Calculations on gray elemental selenium with r2SCAN and r2SCAN+rVV10 (remark: signs depend on the cell's orientation) yield an electronic EO coefficient r11^el of -9.38 pm/V and an electronic EO coefficient r41^el of 0.00 pm/V.